{"compound": "ZnAl2SnAs4", "space_group": "I-4", "system": "carriers: electrons", "method": "PBEsol, with HSE06's band energies", "remark": "not converged", "electron mobility along the c axis of a tetragonal, trigonal or hexagonal crystal [cm2/V·s]": 1400}